Within r2SCAN+D3(BJ), Zr$_3$GeO$_8$ (I$\bar{4}$2m) is found to have a unit cell volume of 261.8 Å³, a number of formula units Z of 2 and a volume per atom of 10.91 Å³.
Within DFT (r2SCAN), CuScS2 (P63mc) is found to have a unit cell volume (8 atoms) of 145.0 Å³.
Within DFT (r2SCAN), IrSn4 (P3121) is found to have a unit cell volume of 349.9 Å³, a number of formula units Z of 3 and a volume per atom of 23.33 Å³.
Within r2SCAN+SOC, Ta$_4$Sb$_2$AsP (P$\bar{3}$m1) is found to have a unit cell volume of 155.0 Å³ and a number of atoms in the cell of 8.
Within DFT-PBE, Cu is found to have a unit cell volume (4 atoms) of 48.26 Å³.
Within r2SCAN+rVV10, Na2Sn2O3 (I213) is found to have a unit cell volume of 450.2 Å³ and a number of atoms in the cell of 28.
Ag$_2$Pd$_2$SnSb (P4mm) was studied in DFT (LDA), where its unit cell volume (6 atoms) equals 108.2 Å³.
Al4N2PAs (Pmm2) was studied in r2SCAN+D3(BJ), where its unit cell volume equals 159.8 Å³ and its number of atoms in the cell equals 8.
Within DFT (r2SCAN), LaNi$_2$Si$_2$ (I4/mmm) is found to have a unit cell volume of 162.7 Å³ and a number of atoms in the cell of 10.
Within DFT-PBEsol, TaNbSi (P3m1) is found to have a unit cell volume of 51.57 Å³ and a number of formula units Z of 1.
D0a Cu$_3$Al was studied in EAM (force field) (remark: doubtful: it relaxed to a cell whose proportions differ from the given one's by over 8%), where its unit cell volume (Z = 2) equals 105.6 Å³.
GdCo$_2$IrPt$_2$ (Imma) was studied in HISS (remark: doubtful), where its unit cell volume (24 atoms) equals 412.9 Å³.
Li2TlAsSe4 (I-42m) was studied in DFT (r2SCAN), where its unit cell volume (Z = 2) equals 411.3 Å³ and its volume per atom equals 25.71 Å³.
BaMnF$_4$ (Cmc2$_1$) was studied in DFT-PBE, where its unit cell volume (24 atoms) equals 396.5 Å³ and its volume per atom equals 16.52 Å³.
ScP (P63/mmc) was studied in PET-OMat-S (machine-learned potential), where its unit cell volume (4 atoms) equals 77.69 Å³.
Within DFT (r2SCAN), In$_2$Si$_2$O$_5$ (Ibam) is found to have a unit cell volume of 1226 Å³ and a number of atoms in the cell of 72.
B2 ScRu (Pm$\bar{3}$m) was studied in PET-OMAD-S (machine-learned potential), where its unit cell volume (2 atoms) equals 31.68 Å³ and its volume per atom equals 15.84 Å³.
Within DFT (r2SCAN), La3Cu3Au (Imm2) is found to have a unit cell volume of 338.7 Å³ and a number of formula units Z of 2.
Within optB88-vdW, rh-In$_2$O$_3$ is found to have a unit cell volume (hexagonal axes) of 393.6 Å³ and a number of atoms in the cell of 30.
CaLiScIn (F$\bar{4}$3m) was studied in SOGGA, where its unit cell volume (Z = 4) equals 382.6 Å³.
Within DFT (r2SCAN), YOsRhSi2 (I-4m2) is found to have a unit cell volume (10 atoms) of 164.9 Å³.
orthorhombic Ti$_3$Sn was studied in DFT (LDA), where its unit cell volume (16 atoms) equals 269.3 Å³.
Within r2SCAN+rVV10, MnCo$_2$Ni (P4/mmm) (remark: not the ground state; doubtful) is found to have a unit cell volume of 40.21 Å³, a number of formula units Z of 1 and a volume per atom of 10.05 Å³.
BaRhCd$_2$F (I4/mmm) was studied in DFT (r2SCAN), where its unit cell volume equals 474.4 Å³ and its number of formula units Z equals 4.
WAlO$_4$ (Cmmm) was studied in hybrid DFT (HSE06), where its unit cell volume equals 118.1 Å³ and its number of formula units Z equals 2.
CoNb6 (I4/mmm) was studied in DFT-PBEsol, where its unit cell volume equals 229.4 Å³ and its number of atoms in the cell equals 14.
Zr$_2$PdAs$_3$ (P$\bar{4}$m2) was studied in DFT (r2SCAN), where its unit cell volume (6 atoms) equals 113.3 Å³ and its volume per atom equals 18.89 Å³.
Within r2SCAN+rVV10, PbAcI (P-3m1) is found to have a unit cell volume (6 atoms) of 248.9 Å³.
Within hybrid DFT (HSE06), K$_2$NiCl$_5$ (I4mm) is found to have a unit cell volume of 458.1 Å³, a number of formula units Z of 2 and a volume per atom of 28.63 Å³.
Within DFT (r2SCAN), KAu3Si (R-3m) is found to have a unit cell volume (hexagonal axes) of 741.0 Å³ and a number of atoms in the cell of 30.
ScMnPb (P6$_3$/mmc) was studied in DFT (r2SCAN), where its unit cell volume (6 atoms) equals 124.2 Å³.
K$_4$Cu$_3$MgF$_{12}$ (Cmmm) was studied in DFT (r2SCAN), where its unit cell volume (40 atoms) equals 514.4 Å³.